* SrCaZnGe in F-43m, No. 216: r2SCAN localised surface plasmon Q factor (−ε_1/ε_2) for 633 nm light 0.40, solar absorptance at zero transmittance 38 %, VLT (10 nm film) 31 %, mean imaginary dielectric constant ε₂ due to interband transitions at wavelengths of 800 to 2500 nm 52
* Pd2TeO6 in P4_2/mnm, No. 136: r2SCAN localised surface plasmon Q factor (−ε_1/ε_2) for 633 nm light 0.31, solar absorptance at zero transmittance 55 %, VLT (10 nm film) 64 %, spectral width of the hyperbolic regime 0.00 eV, mean imaginary dielectric constant ε₂ due to interband transitions at wavelengths of 800 to 2500 nm 28